DFT results

r2SCAN gives high-pressure δ-V₂O₅ an isochoric heat capacity (50 K) of 9.1 J/(mol K), an isochoric heat capacity (100 K) of 39.2 J/(mol K), an isochoric heat capacity (200 K) of 93.1 J/(mol K), an isochoric heat capacity (298 K) of 123.2 J/(mol K), an isochoric heat capacity (600 K) of 157.5 J/(mol K) and an isochoric heat capacity (1000 K) of 168.0 J/(mol K). In the lab, V2O5 (Pmmn) shows a heat capacity of 127.7 J/(mol K) (298 K).

r2SCAN gives Na2CaP4O12 (P4/nbm) an isochoric heat capacity (50 K) of 44 J/(mol K), an isochoric heat capacity (100 K) of 125 J/(mol K), an isochoric heat capacity (200 K) of 241 J/(mol K), an isochoric heat capacity (298 K) of 310 J/(mol K), an isochoric heat capacity (600 K) of 407 J/(mol K) and an isochoric heat capacity (1000 K) of 446 J/(mol K).

r2SCAN+rVV10 predicts that monoclinic MgCdTeSe (No. 9) has an isochoric heat capacity (50 K) of 40.8 J/(mol K), an isochoric heat capacity (100 K) of 69.2 J/(mol K), an isochoric heat capacity (200 K) of 89.2 J/(mol K), an isochoric heat capacity (298 K) of 94.8 J/(mol K), an isochoric heat capacity (600 K) of 98.4 J/(mol K) and an isochoric heat capacity (1000 K) of 99.2 J/(mol K).

r2SCAN predicts that orthorhombic CoSbS₃ (No. 62) has an isochoric heat capacity (50 K) of 24.0 J/(mol K), an isochoric heat capacity (100 K) of 58.0 J/(mol K), an isochoric heat capacity (200 K) of 98.0 J/(mol K), an isochoric heat capacity (298 K) of 111.0 J/(mol K), an isochoric heat capacity (600 K) of 121.0 J/(mol K) and an isochoric heat capacity (1000 K) of 123.5 J/(mol K).

r2SCAN gives La2O2Se (P-3m1) an isochoric heat capacity (50 K) of 29.0 J/(mol K), an isochoric heat capacity (100 K) of 66.5 J/(mol K), an isochoric heat capacity (200 K) of 100.0 J/(mol K), an isochoric heat capacity (298 K) of 112.0 J/(mol K), an isochoric heat capacity (600 K) of 121.0 J/(mol K) and an isochoric heat capacity (1000 K) of 123.5 J/(mol K).

r2SCAN+U gives trigonal FeGaRuO₆ (No. 163) an isochoric heat capacity (50 K) of 18.0 J/(mol K), an isochoric heat capacity (100 K) of 59.4 J/(mol K), an isochoric heat capacity (200 K) of 130.5 J/(mol K), an isochoric heat capacity (298 K) of 169.2 J/(mol K), an isochoric heat capacity (600 K) of 207.9 J/(mol K) and an isochoric heat capacity (1000 K) of 217.8 J/(mol K).

r2SCAN gives monoclinic CaNbF₇ (No. 11) an isochoric heat capacity (50 K) of 35.1 J/(mol K), an isochoric heat capacity (100 K) of 85.5 J/(mol K), an isochoric heat capacity (200 K) of 152.1 J/(mol K), an isochoric heat capacity (298 K) of 183.6 J/(mol K), an isochoric heat capacity (600 K) of 212.4 J/(mol K) and an isochoric heat capacity (1000 K) of 219.6 J/(mol K).

r2SCAN predicts that cubic Fe₇Ir (No. 229) has an isochoric heat capacity (50 K) of 29.6 J/(mol K), an isochoric heat capacity (100 K) of 100.0 J/(mol K), an isochoric heat capacity (200 K) of 164.0 J/(mol K), an isochoric heat capacity (298 K) of 182.4 J/(mol K), an isochoric heat capacity (600 K) of 195.2 J/(mol K) and an isochoric heat capacity (1000 K) of 197.6 J/(mol K).

r2SCAN gives monoclinic Ca₂MgPtO₆ (No. 14) an isochoric heat capacity (50 K) of 24 J/(mol K), an isochoric heat capacity (100 K) of 77 J/(mol K), an isochoric heat capacity (200 K) of 157 J/(mol K), an isochoric heat capacity (298 K) of 196 J/(mol K), an isochoric heat capacity (600 K) of 233 J/(mol K) and an isochoric heat capacity (1000 K) of 243 J/(mol K).

r2SCAN gives Ca3GaP3 (Cmce) an isochoric heat capacity (50 K) of 37.1 J/(mol K), an isochoric heat capacity (100 K) of 96.6 J/(mol K), an isochoric heat capacity (200 K) of 146.3 J/(mol K), an isochoric heat capacity (298 K) of 160.3 J/(mol K), an isochoric heat capacity (600 K) of 170.8 J/(mol K) and an isochoric heat capacity (1000 K) of 173.6 J/(mol K).

r2SCAN+rVV10 predicts that orthorhombic LaInTe₂ (No. 38) has an isochoric heat capacity (50 K) of 55.6 J/(mol K), an isochoric heat capacity (100 K) of 84.4 J/(mol K), an isochoric heat capacity (200 K) of 95.6 J/(mol K), an isochoric heat capacity (298 K) of 97.6 J/(mol K), an isochoric heat capacity (600 K) of 99.2 J/(mol K) and an isochoric heat capacity (1000 K) of 99.6 J/(mol K).

r2SCAN predicts that monoclinic Li₃NbO₄ (No. 13) has an isochoric heat capacity (50 K) of 11.2 J/(mol K), an isochoric heat capacity (100 K) of 48.0 J/(mol K), an isochoric heat capacity (200 K) of 116.0 J/(mol K), an isochoric heat capacity (298 K) of 150.4 J/(mol K), an isochoric heat capacity (600 K) of 184.0 J/(mol K) and an isochoric heat capacity (1000 K) of 193.6 J/(mol K).